formula & space group & case & theory & remark & result \\
\hline
tetragonal Pt$_2$ErSi$_2$ & P4/nmm & - & r²SCAN & - & vibrational entropy at 50 K 25.0 J/(mol K); vibrational entropy at 100 K 66.5 J/(mol K); vibrational entropy at 200 K 129.0 J/(mol K); vibrational entropy at 298 K 173.0 J/(mol K); vibrational entropy at 600 K 256.0 J/(mol K); vibrational entropy at 1000 K 318.5 J/(mol K) \\
monoclinic ScMgCa$_2$S$_4$ & P2/m & - & r²SCAN & - & energy above the convex hull 59 meV/atom; cohesive energy per atom 4.84 eV/atom; density of states at the Fermi energy 0.29 per eV per atom; band-structure Sommerfeld coefficient γ$_{band}$ 5.44 mJ/(mol K²); density ρ 2.87 g cm⁻³ \\
rhombohedral Fe$_3$CrTa$_2$ & R$\bar{3}$m & - & PBEsol+DMFT & - & electronic specific heat coefficient 25.512 mJ/(mol K²) \\
non-crystalline Al$_{27.6}$Hf$_{4.6}$Zr$_{3.5}$Y$_{2.7}$O$_{61.6}$ & - & - & r2SCAN+rVV10 & a learned potential made the glass & vibrational entropy S$_{vib}$ at 300 K 1.83 k_B per atom; zero point energy E$_{ZP}$ 83.4 meV/atom \\
tetragonal Ga$_4$MgY$_5$ & P4/mmm & - & r²SCAN & - & energy above the convex hull 109 meV/atom; cohesive energy per atom 3.91 eV/atom; density of states at the Fermi energy 0.47 per eV per atom; band-structure Sommerfeld coefficient γ$_{band}$ 11.2 mJ/(mol K²); density ρ 5.26 g cm⁻³ \\
orthorhombic ZnMgCa & Pbcm & - & r²SCAN & - & energy above the convex hull 25 meV/atom; cohesive energy per atom 1.95 eV/atom; density of states at the Fermi energy 0.47 per eV per atom; band-structure Sommerfeld coefficient γ$_{band}$ 3.30 mJ/(mol K²); density ρ 2.92 g cm⁻³ \\
trigonal Co$_4$Fe$_3$Ge$_2$ & P$\bar{3}$m1 & - & r²SCAN & - & vibrational entropy at 50 K 9.9 J/(mol K); vibrational entropy at 100 K 57.6 J/(mol K); vibrational entropy at 200 K 162.9 J/(mol K); vibrational entropy at 298 K 241.2 J/(mol K); vibrational entropy at 600 K 391.5 J/(mol K); vibrational entropy at 1000 K 504.0 J/(mol K) \\
tetragonal InPtTeO$_6$ & P4$_2$nm & - & r²SCAN & - & energy above the convex hull 115 meV/atom; cohesive energy per atom 4.11 eV/atom; density of states at the Fermi energy 0.17 per eV per atom; band-structure Sommerfeld coefficient γ$_{band}$ 3.51 mJ/(mol K²); density ρ 8.05 g cm⁻³; SOC-corrected formation energy -1.067 eV/atom \\
orthorhombic PdNi$_3$Y$_4$ & Pmm2 & - & r²SCAN & - & energy above the convex hull 15 meV/atom; cohesive energy per atom 4.81 eV/atom; density of states at the Fermi energy 0.69 per eV per atom; band-structure Sommerfeld coefficient γ$_{band}$ 13.04 mJ/(mol K²); density ρ 6.42 g cm⁻³ \\
tetragonal CoRh$_2$Ge & I4/mmm & - & PBEsol+DMFT & - & electronic specific heat coefficient 34.656 mJ/(mol K²) \\
monoclinic InAg$_2$Ni$_3$ & C2 & - & PBEsol+DMFT & - & electronic specific heat coefficient 18.390 mJ/(mol K²) \\
monoclinic Ru$_4$NbZr$_3$B$_8$ & Pm & - & r2SCAN, harmonic, at constant volume & - & harmonic phonon specific heat C$_{ph}$ at 298 K using the r2SCAN functional 294 J/(mol K) \\
orthorhombic Ni$_{10}$SrP$_6$ & Cmce & - & r²SCAN & - & energy above the convex hull 4 meV/atom; cohesive energy per atom 4.71 eV/atom; density of states at the Fermi energy 0.51 per eV per atom; band-structure Sommerfeld coefficient γ$_{band}$ 20.4 mJ/(mol K²); density ρ 6.47 g cm⁻³ \\
rhombohedral PdHf$_4$C$_3$ & R$\bar{3}$m & - & r²SCAN & - & energy above the convex hull 57 meV/atom; cohesive energy per atom 7.50 eV/atom; density of states at the Fermi energy 0.37 per eV per atom; band-structure Sommerfeld coefficient γ$_{band}$ 6.88 mJ/(mol K²); density ρ 12.59 g cm⁻³; SOC-corrected formation energy -0.952 eV/atom \\
Sc2RhPd5 & Pbam & - & r²SCAN & - & energy above the convex hull 37 meV/atom; cohesive energy per atom 5.04 eV/atom; density of states at the Fermi energy 0.80 per eV per atom; band-structure Sommerfeld coefficient γ$_{band}$ 15.12 mJ/(mol K²); density ρ 9.68 g cm⁻³ \\
hexagonal Co$_3$Ru(11$\bar{2}$0) & P$\bar{6}$m2 & 7.7 Å thick layer & PBEsol+DMFT & - & electronic specific heat coefficient 71.32 mJ/(mol K²) \\
Ti2CuBi3 & P-4m2 & - & r²SCAN & - & energy above the convex hull 124 meV/atom; cohesive energy per atom 3.39 eV/atom; density of states at the Fermi energy 0.67 per eV per atom; band-structure Sommerfeld coefficient γ$_{band}$ 9.48 mJ/(mol K²); density ρ 10.04 g cm⁻³; SOC-corrected formation energy -0.005 eV/atom \\
tetragonal ZnBaSbF & P4/nmm & - & r²SCAN & - & energy above the convex hull 0.0 meV/atom; cohesive energy per atom 3.74 eV/atom; density of states at the Fermi energy 0.07 per eV per atom; band-structure Sommerfeld coefficient γ$_{band}$ 0.64 mJ/(mol K²); density ρ 5.89 g cm⁻³; SOC-corrected formation energy -2.011 eV/atom \\
monoclinic Pt$_2$Pd$_2$Nb & C2/m & - & r²SCAN & - & energy above the convex hull 65 meV/atom; cohesive energy per atom 5.69 eV/atom; density of states at the Fermi energy 0.71 per eV per atom; band-structure Sommerfeld coefficient γ$_{band}$ 8.35 mJ/(mol K²); density ρ 14.99 g cm⁻³; SOC-corrected formation energy -0.487 eV/atom \\
orthorhombic Mo$_2$Y$_5$O$_{12}$ & Pmn2$_1$ & - & r2SCAN+U & - & vibrational entropy at 50 K 17 J/(mol K); vibrational entropy at 100 K 80 J/(mol K); vibrational entropy at 200 K 232 J/(mol K); vibrational entropy at 298 K 365 J/(mol K); vibrational entropy at 600 K 654 J/(mol K); vibrational entropy at 1000 K 885 J/(mol K) \\
TiAg2In & F-43m & on the lattice of ZrAg2In & PBEsol+DMFT & - & electronic specific heat coefficient 11.216 mJ/(mol K²) \\
hexagonal RhTa$_3$Zr$_2$ & P6$_3$/mmc & - & r²SCAN & - & energy above the convex hull 0.0 meV/atom; cohesive energy per atom 7.08 eV/atom; density of states at the Fermi energy 0.57 per eV per atom; band-structure Sommerfeld coefficient γ$_{band}$ 8.10 mJ/(mol K²); density ρ 11.89 g cm⁻³; SOC-corrected formation energy -0.304 eV/atom \\
tetragonal Ga$_2$Hf$_2$Mg & P4/mbm & - & r²SCAN & - & energy above the convex hull 38 meV/atom; cohesive energy per atom 4.47 eV/atom; density of states at the Fermi energy 0.33 per eV per atom; band-structure Sommerfeld coefficient γ$_{band}$ 3.85 mJ/(mol K²); density ρ 9.27 g cm⁻³; SOC-corrected formation energy -0.445 eV/atom \\
tetragonal GaRh$_4$Y$_5$ & P4/mmm & - & r²SCAN & - & energy above the convex hull 25 meV/atom; cohesive energy per atom 5.35 eV/atom; density of states at the Fermi energy 0.44 per eV per atom; band-structure Sommerfeld coefficient γ$_{band}$ 10.5 mJ/(mol K²); density ρ 7.49 g cm⁻³ \\